First-principles data

r2SCAN+rVV10 predicts that KPu2Br5 (space group Immm) has an average electron effective mass of 3.00 m₀. DFT-r2SCAN gives Ag2In2SiS6 (space group Cc) (at 300 K) a cutoff frequency for 50% of the phonon heat transport in 100 nm grains of 22 cm-1 and a cutoff frequency for 90% of the phonon heat transport in 100 nm grains of 135 cm-1.